First-principles data

1. ZnAl2Te4 (space group P-42c): HSE06 birefringence at 193 nm on HSE06's bands 0.029, refractive index at 193 nm on HSE06's bands 1.81